DFT results

Br2 Fr1 I1 (R3̄m, No. 166)
functional: HSE06
calculated direct band gap: 3.14 eV
calculated band gap including spin-orbit coupling: 2.64 eV
calculated E_g^dir (with SOC): 2.93 eV